DFT results

Task: estimate the r2SCAN+U result for SrTi2Nb2O6 in P4/mmm.
Answer: Fermi-level density of states 0.15 per eV per atom

Task: estimate the DFT (r2SCAN) result for Ho3Os4Ge13 in Pm-3n, no. 223.
Answer: Fermi-level density of states 0.33 per eV per atom

Q: What does DFT (r2SCAN) give for CaYCu2Ga4 in Amm2?
A: The Fermi-level density of states is 0.25 per eV per atom.

Task: estimate the DFT (r2SCAN) result for Y4AsPSe2 in P2/m.
Answer: Fermi-level density of states 0.35 per eV per atom

Q: What does DFT (r2SCAN) give for Y10Au3As8O10 in I4, no. 79?
A: The Fermi-level density of states is 0.052 per eV per atom.

Task: estimate the DFT (r2SCAN) result for NbTcP in Pnma.
Answer: Fermi-level density of states 0.67 per eV per atom

Q: What does DFT (r2SCAN) give for Ta2NiB2 in Immm?
A: The Fermi-level density of states is 0.42 per eV per atom.

Q: What does DFT (r2SCAN) give for Zr6GaBi2 in P-62m, no. 189?
A: The Fermi-level density of states is 0.33 per eV per atom.